Computed values

- Ba2Au3Zn5 (Ibam): r2SCAN V_zz(Ba) 1.33 ×10²¹ V/m², barium electric field gradient (EFG) asymmetry parameter 0.95, Ba quadrupolar coupling magnitude 7.59 MHz, highest zero-field quadrupole resonance frequency of the Ba nuclei 4.32 MHz